Q: What does DFT (r2SCAN) give for GdCo2SiC (Cmcm)?
A: The ΔHf is -0.51 eV atom⁻¹.

Task: estimate the DFT (r2SCAN) result for LaPd2 intermetallic (P6/mmm).
Answer: unscreened intraband plasma energy 4.03 eV, minimum unscreened plasma energy over polarizations 3.40 eV, lowest bulk plasmon energy 9.36 eV, solar-weighted absorptance of an optically thick sample 50 %, visible light transmission (VLT) through a 10 nm film 18 % and hyperbolic window width 0.00 eV

Task: estimate the DFT (r2SCAN) result for BaMgZn2Al intermetallic (I-4m2).
Answer: R at λ = 450 nm 58 %, R at λ = 550 nm 60 %, R at λ = 633 nm 56 % and R at λ = 650 nm 55 %

Q: What does DFT (r2SCAN) give for the (001) surface of calcium scandium rhodium arsenide Ca2ScRh4As3 (P-4m2) (terminated by Ca over Rh)?
A: The work function is 2.76 eV.